Computed values

Crystal & Symmetry & Functional & Remark & Result \\
\hline
LiRuC2O6 & R-3 & PBEsol & another spin order may be lower & net magnetic moment 1.0 μB per formula unit \\
CaMo2O4 & Fd-3m & r2SCAN+U & - & total spin moment 0.00 μB/formula unit \\